First-principles data

rhombohedral Mg4GeSi (#166) | DFT (r2SCAN) | κ_L along a at 300 K (BTE, r2SCAN) 7.14 W m-1 K-1 | b-axis lattice thermal conductivity at 300 K from the Boltzmann transport equation with r2SCAN 7.14 W m-1 K-1 | lattice thermal conductivity κ_L in the c direction at 300 K from the phonon BTE with the r2SCAN functional 6.41 W m-1 K-1 | κ-weighted median phonon MFP (r2SCAN, BTE, 300 K) 24.4 nm | Tr(κ_L)/3 of the isotopically pure material at 300 K (BTE, r2SCAN functional) 7.24 W m-1 K-1 | τ_4ph⁻¹/τ_tot⁻¹ for heat-carrying modes (r2SCAN-BTE, T = 300 K) 5.6 %
tetragonal Ni8In2As (#123) | DFT (r2SCAN) | real part of the dielectric function at 633 nm -11 | dielectric loss factor ε″ at 633 nm wavelength 17
Hf2Zr2S5Te3 (Pm), sheet, 3 layers | rVV10 | cleavage energy 0.4 J/m²
antifluorite K2PtCl6 (Fm-3m), self-trapped hole | r2SCAN+rVV10 | polaron self-trapping energy 0.23 eV | energy level above the valence band maximum 0.59 eV | energy cost of the lattice distortion 0.36 eV
Nb(110) on MgTiO3(10−14) (ilmenite structure) | r2SCAN+rVV10 with HSE06 band edges | n-SBH 0.82 eV
rhombohedral HfS2 (#166), free carriers (electrons) | r2SCAN with spin–orbit coupling (remark: The undoped crystal's own electrons and holes change the coefficient by 10 μV/K or more up to 10¹⁸ per cm³ at 900 K, and the second set's often at heavier doping and lower temperature too. Those values hang on the gap, and on giving electrons and holes the same relaxation time. r2SCAN usually makes a gap too narrow. HSE06 gives these bands a gap of 1.80 eV) | maximum S²σ/τ at 300 K 18 ×10¹⁰ W/(m K² s) | maximum S²σ/τ at 600 K 45 ×10¹⁰ W/(m K² s) | maximum S²σ/τ at 900 K 84 ×10¹⁰ W/(m K² s)
monoclinic C4H9ClN2 (#15) | r2SCAN+rVV10 | electron effective mass m* 6.30 m_e
HfTiRu2 (P4/mmm) | DFT (r2SCAN) | number of electrons in occupied 5d states per Hf atom 2.9 | barycentre of the filled part of the Hf 5d band referenced to the Fermi energy -3.15 eV | number of electrons in occupied 3d states per Ti atom 2.7 | barycentre of the filled part of the Ti 3d band referenced to the Fermi energy -2.73 eV | number of electrons in occupied 4d states per Ru atom 7.4 | barycentre of the filled part of the Ru 4d band referenced to the Fermi energy -2.98 eV
cubic Ba2SrTeO6 (#225) | DFT (r2SCAN) | density-of-states mass of conduction electrons 0.44 m_e | N_c at 300 K 7.3e+18 cm^-3 | energy distance from the lowest conduction band to the next 0.72 eV | effective mass of holes 2.8 m_e | density-of-states mass m_d* for holes 8.7 m_e | effective density of states for holes at T = 300 K 6.4e+20 cm^-3
orthorhombic CsLiTiS3 (#63) | DFT (r2SCAN) | average QTAIM charge of Cs 0.81 e | average QTAIM charge of Li 0.90 e | average QTAIM charge of Ti 1.84 e | average QTAIM charge of S -1.18 e
rhombohedral Y4AgBiS8 (#160) | r2SCAN+rVV10 | root-mean-square displacement of Ag along one axis at 0 K 0.052 angstrom | root-mean-square displacement of Y along one axis at 0 K 0.043 angstrom | root-mean-square displacement of Bi along one axis at 0 K 0.037 angstrom | root-mean-square displacement of S along one axis at 0 K 0.054 angstrom
tetragonal Sr2NiZn3Ga4 (#115) | DFT (r2SCAN) | V_zz(Sr) 1.02 ×10²¹ V/m² | EFG asymmetry parameter η at the Sr site 0.72 | size of the Sr NMR quadrupolar coupling C_Q 7.52 MHz | position of the highest-frequency peak in the strontium NQR spectrum 1.20 MHz | V_zz(Ni) 0.01 ×10²¹ V/m²
elpasolite Rb2KGaF6 (#225), hole transport | r2SCAN with spin–orbit coupling (remark: The holes are so heavy that they may hop rather than move in bands, which the calculation assumes) | thermoelectric power at 900 K and a carrier density of 1e+18 cm⁻³ 919 μV/K | thermoelectric power at 900 K and a carrier density of 1e+19 cm⁻³ 721 μV/K | thermoelectric power at 900 K and a carrier density of 1e+20 cm⁻³ 522 μV/K | thermoelectric power at 900 K and a carrier density of 1e+21 cm⁻³ 323 μV/K
monoclinic La3NTe3 (#14) | r2SCAN+rVV10 | V/N 32 A^3/atom
orthorhombic La2Pd3Si (#25) | DFT (r2SCAN) | stiffness coefficient c11 90.7 GPa | stiffness coefficient c12 73.3 GPa | stiffness coefficient c13 60.4 GPa | stiffness coefficient c22 137 GPa | stiffness coefficient c23 106 GPa | stiffness coefficient c33 149 GPa
RbCeMgBr6 (P-31c) | r2SCAN+U | hull distance 32 meV atom⁻¹ | crystal density 3.50 g/cc